DFT results

GGA-PBEsol gives HfCoNiSi<sub>2</sub> (I-4m2) a conventional cell volume (Z = 2) of 131.9 Å³ and a volume per atom of 13.19 Å³.
GGA-PBE predicts that Sr<sub>2</sub>InTaN<sub>4</sub> (C2/m) has a conventional cell volume of 231.6 Å³, a number of formula units Z of 2 and a volume per atom of 14.47 Å³.
LDA gives BaSrTi<sub>2</sub>O<sub>6</sub> (Fm-3m) (remark: doubtful: the cells may differ in a second way, such as a distortion that only some of them made, so their differences needn't come from the stated change) a conventional cell volume (40 atoms) of 477.1 Å³.
GGA-PBE gives Er<sub>2</sub>Ni<sub>3</sub>Sn<sub>5</sub> (Ibam) a conventional cell volume (40 atoms) of 822.4 Å³.
r²SCAN gives HgSO4 (Pmn21) a conventional cell volume (12 atoms) of 154.2 Å³.
rev-vdW-DF2 gives Pt<sub>3</sub>PdTe<sub>8</sub> (R-3m) a conventional cell volume (hexagonal axes, 36 atoms) of 962.5 Å³ and a volume per atom of 26.74 Å³.
r²SCAN predicts that HfPt<sub>2</sub>Pb (P4/mmm) has a conventional cell volume of 76.19 Å³, a number of atoms in the cell of 4 and a volume per atom of 19.05 Å³.
GGA-PBEsol gives Ba2CdS3 (Immm) a conventional cell volume (Z = 2) of 330.2 Å³.
r2SCAN+rVV10 predicts that Rb<sub>4</sub>I<sub>7</sub>Cl (Amm2) has a conventional cell volume of 1105 Å³, a number of formula units Z of 2 and a volume per atom of 46.03 Å³.
r2SCAN+U gives GaV2O6 (P42nm) a conventional cell volume (18 atoms) of 176.0 Å³.
optB86b-vdW predicts that Na<sub>2</sub>ErInTe<sub>4</sub> (R-3m) has a conventional cell volume (hexagonal axes, Z = 3) of 729.8 Å³ and a volume per atom of 30.41 Å³.
LDA gives ZnSnO<sub>2</sub> (P4mm) a conventional cell volume of 63.72 Å³, a number of formula units Z of 1 and a volume per atom of 15.93 Å³.
PW91 gives BaAu<sub>2</sub>O<sub>4</sub> (I4<sub>1</sub>/a) a conventional cell volume (Z = 4) of 440.6 Å³.
r²SCAN gives Mn<sub>3</sub>GaN (Pm-3m) a conventional cell volume (5 atoms) of 63.25 Å³.
MACE-MPA-0 (machine-learned potential) gives CaLa2PbO6 (R-3) a conventional cell volume (hexagonal axes, 30 atoms) of 480.6 Å³.
r²SCAN gives Rb2MgZn2Se4 (C2/m) a conventional cell volume of 477.9 Å³ and a number of atoms in the cell of 18.
HSE06 predicts that Al<sub>3</sub>Ru<sub>2</sub> (P-3m1) has a conventional cell volume of 75.63 Å³ and a number of atoms in the cell of 5.
GGA-PBEsol gives AuPb<sub>3</sub> (I-42m) a conventional cell volume (32 atoms) of 849.0 Å³.
r2SCAN+rVV10 gives IrPd5Si3 (I-4m2) a conventional cell volume (18 atoms) of 270.0 Å³.
GGA-PBE gives Zn<sub>5</sub>STe<sub>4</sub> (R3m) a conventional cell volume (hexagonal axes) of 828.0 Å³ and a number of formula units Z of 3.
r2SCAN+SOC predicts that Sn3Si4C3 (R3m) has a conventional cell volume (hexagonal axes) of 536.9 Å³ and a number of formula units Z of 3.
GGA-PBEsol gives K<sub>3</sub>Ag<sub>3</sub>AsP (R3m) a conventional cell volume (hexagonal axes, 24 atoms) of 629.3 Å³.
r2SCAN+D3(BJ)-ATM predicts that Sn<sub>2</sub>GeSi<sub>2</sub>C (Cm) has a conventional cell volume (12 atoms) of 250.0 Å³ and a volume per atom of 20.84 Å³.
GGA-PBEsol predicts that KAu<sub>2</sub>Cd<sub>4</sub> (P4<sub>2</sub>/mnm) has a conventional cell volume of 319.3 Å³ and a number of atoms in the cell of 14.
GGA-PBEsol gives BaAgSbSe<sub>3</sub> (P2<sub>1</sub>/m) a conventional cell volume (Z = 2) of 325.7 Å³.
PET-OMAD-S (machine-learned potential) predicts that CdO (P4<sub>2</sub>/mnm) has a conventional cell volume of 134.7 Å³ and a number of formula units Z of 4.
r²SCAN predicts that Mg<sub>2</sub>Ni<sub>3</sub>O<sub>5</sub> (R-3m) has a conventional cell volume (hexagonal axes, Z = 3) of 273.6 Å³ and a volume per atom of 9.120 Å³.
r2SCAN+rVV10 gives Si3BP5 (Cm) a conventional cell volume (Z = 16) of 2788 Å³ and a volume per atom of 19.36 Å³.
LDA predicts that SrSc<sub>2</sub>TiO<sub>6</sub> (R3) has a conventional cell volume (hexagonal axes, 30 atoms) of 355.3 Å³.
PET-MAD-S 1.6 (machine-learned potential) predicts that InAl5P2As4 (Cm) has a conventional cell volume of 550.5 Å³, a number of formula units Z of 2 and a volume per atom of 22.94 Å³.
r²SCAN gives SrN<sub>6</sub> (Fddd) a conventional cell volume (56 atoms) of 834.7 Å³.
r²SCAN predicts that LaBO<sub>3</sub> (R-3c) has a conventional cell volume (hexagonal axes, 30 atoms) of 420.3 Å³.